Q: What does PET-OMat-S (machine-learned potential) give for Si8C3Ge5 [Cm]?
A: The unit cell volume (Z = 2) is 544.7 Å³.

Task: estimate the PBEsol result for PbHgS2 [P4/mmm].
Answer: unit cell volume 91.89 Å³, number of formula units Z 1 and volume per atom 22.97 Å³

Q: What does PBEsol give for wurtzite magnesia?
A: The unit cell volume (Z = 2) is 47.33 Å³.

Q: What does r²SCAN give for SnPbLa6 [P4/mmm]?
A: The unit cell volume (Z = 1) is 259.8 Å³.

Q: What does r²SCANh give for cobalt(III) fluoride [Ibam]?
A: The unit cell volume (Z = 4) is 210.4 Å³ and the volume per atom is 13.15 Å³.

Task: estimate the WC result for Cd3Mg5Se8 [P222].
Answer: unit cell volume 432.6 Å³ and number of formula units Z 1

Q: What does r²SCAN give for ScNiIn [Pmma]?
A: The unit cell volume is 319.7 Å³ and the number of atoms in the cell is 18.

Q: What does PBEsol give for Ga3InSc2N6 [Pm]?
A: The unit cell volume (Z = 1) is 126.8 Å³ and the volume per atom is 10.57 Å³.

Q: What does PBEsol give for HgPt6Pd2BaSi8 [P1]?
A: The unit cell volume is 320.4 Å³ and the number of atoms in the cell is 18.

Q: What does PET-OMat-S (machine-learned potential) give for AgSbH6 [I4/mmm]?
A: The unit cell volume (Z = 2) is 210.4 Å³ and the volume per atom is 13.15 Å³.

Q: What does r²SCAN give for antifluorite K2O [Fm-3m]?
A: The unit cell volume (Z = 4) is 257.8 Å³.

Q: What does revTPSS give for orthorhombic silicon diselenide (remark: it relaxed far from the starting structure)?
A: The unit cell volume (Z = 4) is 549.4 Å³.

Q: What does rev-vdW-DF2 give for caesium chromate [Pnma]?
A: The unit cell volume (28 atoms) is 588.3 Å³.

Task: estimate the MACE-MPA-0 (machine-learned potential) result for PtIrZr2Si2 [Pmn21].
Answer: unit cell volume 197.2 Å³ and number of atoms in the cell 12

Q: What does r²SCAN+rVV10 give for Sn2HfGeO8 [Pmmm]?
A: The unit cell volume (Z = 1) is 138.1 Å³.

Task: estimate the vdW-DF result for CuNaSe [P-6m2].
Answer: unit cell volume (Z = 1) 67.36 Å³